DFT results

compound  space group  functional  colour CIELAB (L*)  colour CIELAB (a*)  colour CIELAB (b*)  colour CIELAB (C*)
Sc<sub>8</sub>RhPt<sub>2</sub>  C2/m  r2SCAN  74  1  10  10